Formula	Space group	Theory	Mean atoms-in-molecules (AIM) charge on Ag [e]	Mean atoms-in-molecules (AIM) charge on Zn [e]	Mean atoms-in-molecules (AIM) charge on Al [e]
Ag12ZnAl3	P4/mmm	r2SCAN meta-GGA	-0.28	0.32	1.01